{"formula": "ZrTiSi2O8", "sg": "I-4m2", "xc": "WC", "cell volume V [Å³]": 248.8, "number of formula units Z": 2}
{"formula": "AuF₆Rb", "sg": "R3̄m", "xc": "PET-MAD-S 1.6 (machine-learned potential)", "unit cell volume (hexagonal axes, Z = 3) [Å³]": 394.8, "volume per atom [Å³]": 16.45}
{"formula": "CoErGa", "sg": "Pnma", "xc": "GGA-PBEsol", "unit cell volume (Z = 4) [Å³]": 199.3, "volume per atom [Å³]": 16.61}
{"formula": "Hf₂O₉Pb₃Sn", "sg": "P3m1", "xc": "r2SCAN meta-GGA", "unit cell volume (Z = 1) [Å³]": 212.8, "volume per atom [Å³]": 14.19}
{"formula": "CuC₂NH₂Br", "sg": "P1̄", "xc": "rVV10", "unit cell volume [Å³]": 190.7, "number of formula units Z": 2}
{"formula": "Al₅NbTi₆", "sg": "P2/m", "xc": "GGA-PBEsol", "volume of the conventional unit cell (12 atoms) [Å³]": 192.2, "volume per atom [Å³]": 16.02}
{"formula": "CPVW", "sg": "R3m", "xc": "LAK", "volume of the unit cell (hexagonal axes) [Å³]": 147.5, "number of formula units Z": 3}
{"formula": "Ca₄CdZn₃", "sg": "Fmmm", "xc": "PET-MAD-S 1.6 (machine-learned potential)", "remark": "doubtful", "volume of the unit cell (32 atoms) [Å³]": 809.1}
{"formula": "Al₅Ge₄Rh₂Y₆Zn", "sg": "Amm2", "xc": "SevenNet-l3i5 (machine-learned potential)", "conventional cell volume (36 atoms) [Å³]": 709.0}
{"formula": "AgAsCa", "sg": "P6̄m2", "xc": "HSE06 hybrid DFT", "volume of the unit cell (Z = 1) [Å³]": 69.79, "volume per atom [Å³]": 23.26}
{"formula": "PPd₈", "sg": "P6̄2m", "xc": "GGA-PBEsol", "volume of the conventional unit cell (Z = 1) [Å³]": 130.2, "volume per atom [Å³]": 14.47}
{"formula": "GeMnO₄", "sg": "Pmn2₁", "xc": "r2SCAN meta-GGA", "unit cell volume [Å³]": 111.1, "number of formula units Z": 2}
{"formula": "NbO₄Sc", "sg": "P4̄m2", "xc": "HSE06 hybrid DFT", "cell volume V (Z = 1) [Å³]": 62.83}
{"formula": "C₃H₉ClSi", "sg": "P2₁/m", "xc": "r2SCAN+D3(BJ)", "unit-cell volume [Å³]": 303.6, "number of atoms in the cell": 28}
{"formula": "As₄CdGeHgSn", "sg": "I4̄", "xc": "HSE06 hybrid DFT", "volume of the unit cell [Å³]": 429.8, "number of formula units Z": 2}
{"formula": "PtAl", "sg": "P63/mmc", "xc": "PET-OMat-S (machine-learned potential)", "unit-cell volume [Å³]": 67.98, "number of formula units Z": 2}